CdHg₂Zn₃Se₆ (Cm) / MACE-MPA-0 (machine-learned potential) / volume of the conventional unit cell (24 atoms): 649.4 Å³ / volume per atom: 27.06 Å³
In₃Al₃P₂Sb₃As (P1) / r2SCAN meta-GGA / volume of the conventional unit cell (12 atoms): 332.6 Å³
YScV₂O₈ (I-4) / r2SCAN+D3(BJ)-ATM / volume of the conventional unit cell (Z = 2): 264.7 Å³ / volume per atom: 11.03 Å³
MoHg8P15 (Cm) / r2SCAN+rVV10 / volume of the conventional unit cell (Z = 2): 1027 Å³
SiGe₂N₄ (P2₁/m) / PET-OMat-S+D3(BJ) (machine-learned potential) / volume of the conventional unit cell: 164.8 Å³ / number of atoms in the cell: 14 / volume per atom: 11.77 Å³
ZnZrTa₂O₈ (P2) / r2SCAN meta-GGA / volume of the conventional unit cell: 139.9 Å³ / number of atoms in the cell: 12 / volume per atom: 11.66 Å³
2H-CuAlO2 (P63/mmc) / DFT-LDA / volume of the conventional unit cell (8 atoms): 77.56 Å³
ScAu (R-3m) / DFT (PBEsol) / volume of the conventional unit cell (hexagonal axes): 113.4 Å³ / number of formula units Z: 3